First-principles data

Within PBEsol, In2O3: In2O3 with 1 F and 2 H added, structure dec827 is found to have a ΔE vs. initial structure of 0.00 eV.
Be2SbO2 (space group #14) was studied in r2SCAN+rVV10, where its calculated density equals 3.79 g/cm3 and its cohesive energy E_c equals 5.50 eV per atom.
Within PBEsol+SOC, ordered PbS0.5Se0.5 (space group #123) (ε_biax = -1.2% in the (110) plane) is found to have a strain energy per atom of 4.029 meV per atom and a mean in-plane normal stress in the tension-positive convention of -2.033 GPa.
Hf5Rh4Au2Sn6 (space group Cm) was studied in DFT-r2SCAN, where its calculated density equals 10.58 g/cm3, its cohesive energy E_c equals 5.29 eV per atom and its density of states at the Fermi energy equals 0.666 per eV per atom.
La2GaGe2 (space group #38) was studied in DFT-r2SCAN, where its atomic volume equals 24.9 A^3/atom.
SrB2C2 (space group #140) was studied in DFT-r2SCAN (remark: without LO-TO splitting), where its highest Γ-point phonon frequency equals 1248 1/cm.
Within DFT-r2SCAN, Heusler Ni2MnGe (space group Fm-3m) is found to have an atomic volume of 12.0 A^3/atom.
Co5Pd (space group #129) was studied in DFT-r2SCAN, where its calculated density equals 9.51 g/cm3, its cohesive energy E_c equals 4.62 eV per atom and its density of states at the Fermi energy equals 0.89 per eV per atom.
Within r2SCAN+SOC, tetragonal yttrium dicarbide (space group #139) (at 6 GPa) is found to have a DOS near E_F (about ±0.2 eV) of 0.234 states/eV per atom and a Fermi-surface average of v_F of 9.926 10⁵ m/s.
cubic dirubidium telluride was studied in DFT-PBE (remark: doubtful), where its directional harmonic mean hole mass ⟨1/m_h*⟩⁻¹ equals 2.394 m_e.
Within a calculation of effective masses (r2SCAN on HSE06's structure, without spin-orbit coupling), LiGaN (space group #164) is found to have a hole effective mass in the lightest direction of 0.21 m_e, a maximum eigenvalue of the hole effective-mass tensor of 7.67 m_e, a VB1–VB2 splitting at the VBM of 0.90 eV, a minimum energy separation to the next conduction band for states near the CBM of 3.05 eV and a smallest separation ΔE_min to the next band for near-edge hole states of 0.81 eV.
PdAsP (space group #9) was studied in DFT-HSE06, where its calculated energy band gap equals 1.01 eV. As measured, PdAsP (phase not stated) has a band gap of 0.45 eV.